Computed values

triclinic Cr$_2$Am(P$_2$O$_7$)$_2$ (space group #2); r2SCAN+U; magnitude of m$_s$(Cr) with SOC: 2.47 μB; magnitude of m$_s$(Am) with SOC: 6.24 μB
triclinic BaCrPuN$_4$ (space group #2); r²SCAN; magnitude of m$_s$(Pu) with SOC: 3.45 μB; total spin moment (SOC included): 3.85 μB per formula unit
cubic Ti$_6$IrHg (space group #200); r²SCAN; magnitude of m$_s$(Ti) with SOC: 0.28 μB
monoclinic Ba$_4$AmRu$_3$O$_{12}$ (space group #12); r²SCAN; magnitude of m$_s$(Am) with SOC: 4.54 μB
tetragonal ordered Hf$_{1.5}$Ti$_{0.5}$Rh (space group #123); r²SCAN; magnitude of m$_s$(Ti) with SOC: 1.28 μB
tetragonal TiPt$_5$Be$_4$ (space group #123); r²SCAN; magnitude of m$_s$(Ti) with SOC: 0.60 μB
trigonal FrFeCr$_2$O$_8$ (space group #147); r2SCAN+U; magnitude of m$_s$(Fe) with SOC: 4.00 μB
monoclinic Sr$_3$CoPtO$_6$ (space group #15); r2SCAN+U; magnitude of m$_s$(Co) with SOC: 2.61 μB; total spin moment (SOC included): 3.00 μB per formula unit